Calculated properties

- tetragonal BiZnO₂F in P4mm, #99: r²SCAN+rVV10 isochoric molar heat capacity at 50 K 27.0 J/(mol K), isochoric molar heat capacity at 100 K 55.0 J/(mol K), isochoric molar heat capacity at 200 K 89.0 J/(mol K), isochoric molar heat capacity at 298 K 104.5 J/(mol K), isochoric molar heat capacity at 600 K 119.0 J/(mol K), isochoric molar heat capacity at 1000 K 122.5 J/(mol K)